Calculated properties

## NaYbP2S6 (001) [P-1], top layer PS, then S
r2SCAN+rVV10 results
WF: 6.01 eV

## Ge2TeSe [Pm], (001) surface, ending in Te over Ge
r2SCAN+rVV10 results
WF: 4.40 eV

## Zr4SbAsP2 (0001) [P-6m2], top layer Sb, then Zr
r2SCAN results
WF: 5.27 eV

## YScAg4 [Cmmm], (100) surface, 5.1 Å film
PBEsol results
WF: 3.63 eV